Calculated properties

Task: estimate the DFT (r2SCAN) result for ReB2-type ruthenium diboride (21-30).
Answer: vacuum work function 5.08 eV

Task: estimate the DFT (r2SCAN) result for Al2 Fe3 Si4 (010) (space group Cmcm, orthorhombic) (no spin).
Answer: vacuum work function 3.90 eV

Task: estimate the DFT (r2SCAN) result for Ir1 Zr1 (101) (space group Cmcm, orthorhombic).
Answer: vacuum work function 3.89 eV

Task: estimate the DFT (r2SCAN) result for the (100) surface of RuPdAl2 (space group P4/mmm) (ending in RuPd over 2 Al).
Answer: vacuum work function 4.29 eV

Task: estimate the DFT (r2SCAN) result for the (31-2) surface of Ti3Nb2Mo (space group C2/m).
Answer: vacuum work function 4.49 eV

Task: estimate the DFT (r2SCAN) result for Ga6 La2 Ni1 (111) (space group Fm-3m, cubic) (10.2 Å film).
Answer: vacuum work function 3.80 eV

Q: What does DFT (r2SCAN) give for Al6 Co5 Mn1 (010) (space group Cmmm, orthorhombic) (outermost layer Co2Al2, subsurface MnCoAl2)?
A: The vacuum work function is 4.71 eV.

Task: estimate the hybrid DFT (HSE06) result for Pt1 Rh4 (101) (space group I4/m, tetragonal) (9.7 Å film).
Answer: vacuum work function 4.73 eV

Q: What does DFT (r2SCAN) give for Al1 Cu5 Ni2 Pt2 (100) (space group C2, monoclinic) (6.3 Å film)?
A: The vacuum work function is 5.00 eV.

Task: estimate the DFT (r2SCAN) result for As1 Os1 Zr1 (10-10) (space group P-62m, hexagonal) (outermost layer Os, subsurface As1 Os1 Zr1).
Answer: vacuum work function 4.68 eV

Q: What does DFT (r2SCAN) give for the (101) surface of ZrPd2Pt5 (space group I4/mmm) (ending in Pd over Pt and Zr)?
A: The vacuum work function is 4.69 eV.

Task: estimate the BEEF-vdW result for the (010) surface of CaLa2Ni4Ga2 (space group C2/m) (4.1 Å film).
Answer: vacuum work function 3.07 eV

Q: What does DFT (r2SCAN) give for the (101) surface of TiV2 (space group I4/mmm)?
A: The vacuum work function is 3.77 eV.

Task: estimate the DFT (r2SCAN) result for Au2 Ga2 Hf1 Zr1 (10-10) (space group P-6m2, hexagonal) (outermost layer half a layer of Au, subsurface 2 Ga).
Answer: vacuum work function 4.28 eV

Q: What does DFT (PBEsol) give for Be2 Ni1 V1 (211) (space group Fm-3m, cubic)?
A: The vacuum work function is 4.51 eV.

Q: What does DFT (r2SCAN) give for the (100) surface of Zr6Pt7Al16 (space group Fm-3m) (ending in 4 Al over Zr4Pt3)?
A: The vacuum work function is 4.25 eV.

Q: What does DFT (r2SCAN) give for the (100) surface of PrCd (space group Pm-3m) (ending in Pr over Cd)?
A: The vacuum work function is 3.00 eV.

Task: estimate the DFT (r2SCAN) result for Ga7 Y2 (112) (space group C2/m, monoclinic).
Answer: vacuum work function 3.81 eV

Q: What does DFT (r2SCAN) give for a (0001) film of CoCu4 (about 10 Å thick ({111} on the underlying cubic axes))?
A: The vacuum work function is 4.90 eV.

Q: What does DFT (r2SCAN) give for Er2 Rh3 Si1 (10-11) (space group R-3m, rhombohedral) (outermost layer half a layer of Rh, subsurface Er)?
A: The vacuum work function is 3.15 eV.

Task: estimate the DFT (r2SCAN) result for La1 Mg2 P2 (10-12) (space group P-3m1, trigonal).
Answer: vacuum work function 3.44 eV

Q: What does HISS give for the (100) surface of Ti4Co (space group I4/m) (14.0 Å film)?
A: The vacuum work function is 3.73 eV.

Task: estimate the DFT (r2SCAN) result for Ba5 Sn3 (112) (space group I4/mcm, tetragonal) (outermost layer half a layer of Ba, subsurface Ba).
Answer: vacuum work function 1.91 eV

Task: estimate the DFT (r2SCAN) result for N3 Ti5 Zn2 (01-12) (space group R-3m, rhombohedral).
Answer: vacuum work function 3.41 eV